Simulation summary

Calculations on Sr2AuO3 (Immm) with DFT-r2SCAN yield an elastic constant (C44) of 64.7 GPa, an elastic constant (C55) of 29.5 GPa and an elastic constant (C66) of 18.9 GPa. With r2SCAN+U, we obtain for SnNiSbO$_{6}$ (C2/c) an elastic constant (C46) of -4.4 GPa. Calculations on Pt$_{2}$IrGe$_{4}$ (C2/m) with DFT-r2SCAN yield an elastic constant (C46) of 21.5 GPa. With DFT-r2SCAN, we obtain for IrRu$_{2}$Sc$_{3}$ (P$\bar{3}$m1) an elastic constant (C11) of 252 GPa, an elastic constant (C12) of 112 GPa, an elastic constant (C13) of 122 GPa, an elastic constant (C33) of 241 GPa, an elastic constant (C44) of 80.9 GPa and an elastic constant (C14) of 15.8 GPa. Calculations on Ti5MoCo4 (P4/mmm) with DFT-r2SCAN yield an elastic constant (C11) of 255 GPa, an elastic constant (C12) of 131 GPa, an elastic constant (C13) of 102 GPa, an elastic constant (C33) of 277 GPa, an elastic constant (C44) of 59.0 GPa and an elastic constant (C66) of 72.4 GPa. Calculations on O$_{2}$SbCl$_{2}$F$_{6}$ (P$\bar{1}$) with r2SCAN+rVV10 yield an elastic constant (C44) of 11.9 GPa, an elastic constant (C55) of 6.8 GPa, an elastic constant (C66) of 8.8 GPa, an elastic constant (C14) of 3.9 GPa, an elastic constant (C15) of 3.5 GPa and an elastic constant (C16) of 3.5 GPa. With r2SCAN+U, we obtain for ReCoO4 (Cmmm, #65) an elastic constant (C44) of 75.3 GPa, an elastic constant (C55) of 115 GPa and an elastic constant (C66) of 36.5 GPa. Calculations on NiLa$_{2}$S (Cmcm) with DFT-r2SCAN yield an elastic constant (C11) of 99.3 GPa, an elastic constant (C12) of 23.7 GPa, an elastic constant (C13) of 71.2 GPa, an elastic constant (C22) of 74.1 GPa, an elastic constant (C23) of 47.6 GPa and an elastic constant (C33) of 105 GPa. Calculations on LaNbP$_{2}$O$_{12}$S (Cc) with DFT-r2SCAN yield an elastic constant (C44) of 46.9 GPa, an elastic constant (C55) of 46.8 GPa, an elastic constant (C66) of 29.8 GPa, an elastic constant (C15) of 14.5 GPa, an elastic constant (C25) of -14.7 GPa and an elastic constant (C35) of -1.9 GPa. With r2SCAN+rVV10, we obtain for MgSrBaSe$_{3}$ (Pnma) an elastic constant (C44) of 21.5 GPa, an elastic constant (C55) of 27.0 GPa and an elastic constant (C66) of 24.4 GPa. Calculations on Ga$_{2}$ZnRuBa (P4/mmm) with DFT-r2SCAN yield an elastic constant (C11) of 222 GPa, an elastic constant (C12) of 11.3 GPa, an elastic constant (C13) of 13.2 GPa, an elastic constant (C33) of 185 GPa, an elastic constant (C44) of 20.9 GPa and an elastic constant (C66) of 18.3 GPa. With DFT-r2SCAN, we obtain for HfTa5C5 (C2/m) an elastic constant (C46) of 1.6 GPa.